Simulation summary

compound; symmetry; case; method; remark; result; measured
CoCr2Rh4V; I4/mmm; -; DFT (PBEsol); doubtful; cell volume per atom 12.5 Å^3/atom; -
Cl8Mo2O; C2/m; -; r2SCAN+U+rVV10; -; "E above hull 50 meV/atom; density 2.89 g/cm3"; -
anatase HfO2; -; uniaxial [001] strain of +1%; r2SCAN meta-GGA; -; "lowest optical phonon frequency at Γ (imaginary shown as negative) 120.3 1/cm; average κ_L at 300 K 18.32 W/m·K; κ_L perpendicular to c at 300 K 22.23 W/m·K; lattice contribution to the c-axis thermal conductivity at 300 K 10.50 W/m·K; isotropic average of the lattice thermal conductivity tensor at 300 K in the absence of isotopic disorder 18.40 W/m·K"; "unstrained HfO2 (monoclinic, P21/c): thermal conductivity 1.67 W/(m K) (311 K); unstrained HfO2 (phase not stated): thermal conductivity 1.67 W/(m K) (311 K), thermal conductivity 1.73 W/(m K) (ceramic)"
CCa10O27P6; P1; -; r2SCAN meta-GGA; -; CBM effective mass 0.66 m₀; -
Hg3SnH4; P-1; -; r2SCAN meta-GGA; -; "wavelength of the reflectance dip 520 nm; reflectance at the dip minimum 52 %"; -
Al2GaHf; I4/mmm; Cd replacing Al, 1-in-18 replacement; DFT (PBEsol); -; substitutional energy 0.89 eV; -
La4MgSn12; Im-3m; -; r2SCAN meta-GGA; -; "Re(ε) at 633 nm -12; imaginary permittivity ε″ at 633 nm 21"; -
BaBe2Si2O7; Pmn21; interstitial O; HSE06 hybrid DFT; -; "(2+/+) defect level above the top of the valence band 0.65 eV; (2+/+) defect level below the bottom of the conduction band 6.99 eV; (+/0) defect level above the top of the valence band 1.02 eV; (+/0) defect level below the bottom of the conduction band 6.62 eV; (0/2−) defect level above the top of the valence band 3.48 eV; (0/2−) defect level below the bottom of the conduction band 4.15 eV"; -
hexagonal RhTe (10-10)/orthorhombic PbZrO3 (001) interface; -; -; r2SCAN+rVV10; -; "shortest distance across the interface 3.01 Å; interfacial dipole energy 0.29 eV"; -
B2C2Ca; I4/mcm; native Ca interstitial, at the defect's most favorable μ limit; r2SCAN with HSE06 band edges; further charges may be stable; "defect formation energy at the valence band maximum (q = +2) 1.51 eV; defect formation energy at the valence band maximum (q = +1) 2.41 eV; defect formation energy at the valence band maximum (q = 0) 3.38 eV"; -
Au3In2Ga; Cmcm; -; r2SCAN meta-GGA; -; "EFG V_zz (In) -2.88 ×10²¹ V/m²; asymmetry parameter η of the In EFG tensor 0.42; size of the In NMR quadrupolar coupling C_Q 53.8 MHz; max. NQR freq. (In) 8.84 MHz; EFG V_zz (Ga) 5.20 ×10²¹ V/m²; asymmetry parameter η of the Ga EFG tensor 0.49"; -
Al2P2Sr; P6_3/mmc; -; r2SCAN+D3(BJ); -; calculated E_g^dir 1.716 eV; -
Cu2S2SiTe2Zn; C2; holes; HSE06 + SOC; -; "Seebeck coefficient S at T = 900 K and doping concentration 1e+18 cm⁻³ 713 μV K⁻¹; Seebeck coefficient S at T = 900 K and doping concentration 1e+19 cm⁻³ 516 μV K⁻¹; Seebeck coefficient S at T = 900 K and doping concentration 1e+20 cm⁻³ 326 μV K⁻¹; Seebeck coefficient S at T = 900 K and doping concentration 1e+21 cm⁻³ 160 μV K⁻¹"; -
CsYCdS3; Cmcm; -; r2SCAN+rVV10; -; "E above hull 15 meV/atom; cohesive energy E_c 4.31 eV atom⁻¹; density 4.23 g/cm3"; -
Mg3STe2; P-3m1; -; DFT (PBEsol); -; lowest optical phonon frequency at Γ (imaginary shown as negative) 67.21 1/cm; -
Er2Be2GeO7; P-421m; at 300 K; r2SCAN meta-GGA; -; "lattice thermal conductivity (κ_l) along [100] 4.0 W/m·K; κ_L,b 4.0 W/m·K; lattice thermal conductivity along the c axis 5.5 W/m·K"; -
CrTiS3; R-3; -; r2SCAN + SOC; -; μ₀M_spin 0.53 T; -
CMo2Si; Imm2; -; PET-MAD-S 1.6 (machine-learned potential); -; lowest optical phonon frequency at Γ (imaginary shown as negative) 152.8 1/cm; -
BaCu(CO3)F2; Pbcm; -; r2SCAN and HSE06; -; highest infrared-active longitudinal optical mode frequency 1584 1/cm; -
Mn3IrB; Pm-3m; -; r2SCAN meta-GGA; -; incompressibility 129 GPa; -
FrAgSnCl2F4; C2; -0.8% biaxial strain in the (001) plane; DFT (PBEsol); doubtful; hole eff. mass (directional harmonic avg.) 5.841 m₀; -
InNiRhZn; Pmmm; -; r2SCAN meta-GGA; -; "volume-normalized absorption cross section of a small nanosphere in water (400–700 nm) 24 μm²/μm³; volume-normalized absorption cross section of a small nanosphere in water (700–1350 nm) 5.6 μm²/μm³"; -
FeTe; P63/mmc; on the lattice of PdTe; r2SCAN meta-GGA; -; net magnetic moment μ 1.62 Bohr magnetons per atom; -
AuBaGe2; R-3m; -; PET-OMat-S (machine-learned potential); -; cell volume per atom 25.6 Å^3/atom; -